DFT results

NpTlCsF6 [P312, trigonal] by r2SCAN+U -> energy above hull 52 meV/atom, density 5.04 g/cm³